| Compound | Space group | Method | Remark | Energy above hull (E_hull) [meV atom⁻¹] | Density [g cm⁻³] |
|---|---|---|---|---|---|
| MoDyO4Br | P-1, triclinic | DFT (r2SCAN) | 4f levels left out | 0.0 | 5.42 |